DFT results

- W2Mo4RuIr [Pmmm]: optPBE-vdW unit-cell volume (8 atoms) 125.8 Å³
- CaSn [Cmcm]: GGA-PBE unit-cell volume (8 atoms) 246.1 Å³
- K4EuSi3O9 [Ama2]: r²SCAN unit-cell volume 1040 Å³, number of formula units Z 4
- hexagonal GaN: Stillinger-Weber (force field) unit-cell volume (4 atoms) 45.93 Å³
- Nb2VCN2 [I4/mmm]: PET-OMat-S (machine-learned potential) unit-cell volume (Z = 2) 127.8 Å³
- KMgAuSe2 [P2/c]: HSE unit-cell volume 283.9 Å³, number of formula units Z 2
- Fe3Rh4Ge [P4/mmm]: r²SCAN unit-cell volume (Z = 1) 106.6 Å³
- GaPO4 [I-4]: PET-MAD-S 1.6 (machine-learned potential) unit-cell volume (Z = 2) 177.3 Å³